First-principles data

In the lab, the interface of SrTiO3 with BaTiO3 shows a valence band offset of 0 eV (in size). Pm-3m SrTiO3(110) on P4mm BaTiO3(110), fit 2 was studied in r2SCAN+rVV10 with HSE06 band edges, where its valence band offset E_v(SrTiO3) − E_v(BaTiO3) equals 0.0265 eV and its conduction band offset E_c(SrTiO3) − E_c(BaTiO3) equals 0.0776 eV.

Fm-3m CaF2(110) on Pnma SrTa2O6(001), fit 2 was studied in r2SCAN+rVV10 with HSE06 band edges, where its valence band offset E_v(CaF2) − E_v(SrTa2O6) equals -2.05 eV and its conduction band offset E_c(CaF2) − E_c(SrTa2O6) equals 2.64 eV.

cubic ZnSe(110)/tetragonal BAsO4(100) was studied in r2SCAN+rVV10 with HSE06 band edges, where its valence band offset E_v(ZnSe) − E_v(BAsO4) equals 5.34 eV and its conduction band offset E_c(ZnSe) − E_c(BAsO4) equals 0.939 eV.

orthorhombic PdSe2(001)/monoclinic Li3TaO4(001) was studied in r2SCAN+rVV10 with HSE06 band edges, where its valence band offset E_v(PdSe2) − E_v(Li3TaO4) equals 2.27 eV.

cubic Cs2TeCl6(110)/cubic PbSe(110) was studied in r2SCAN+rVV10 with HSE06 band edges, where its valence band offset E_v(Cs2TeCl6) − E_v(PbSe) equals -2.15 eV.

Within r2SCAN+rVV10 with HSE06 band edges, low-temperature CrI3(0001)/rhombohedral RbLuSe2(0001) is found to have a valence band offset E_v(CrI3) − E_v(RbLuSe2) of -0.918 eV and a conduction band offset E_c(CrI3) − E_c(RbLuSe2) of -2.09 eV.

tetragonal AgAlSe2(101)/chalcopyrite MgGeAs2(101), coincidence cell 2 was studied in r2SCAN+rVV10 with dielectric-dependent hybrid r2SCAN band edges (remark: this method missed its lab check), where its valence band offset E_v(AgAlSe2) − E_v(MgGeAs2) equals -1.00 eV and its conduction band offset E_c(AgAlSe2) − E_c(MgGeAs2) equals 0.10 eV.

tetragonal AgAlSe2(101)/trigonal Se(10-10) was studied in r2SCAN+rVV10 with HSE06 band edges, where its valence band offset E_v(AgAlSe2) − E_v(Se) equals -0.28 eV and its conduction band offset E_c(AgAlSe2) − E_c(Se) equals 0.46 eV.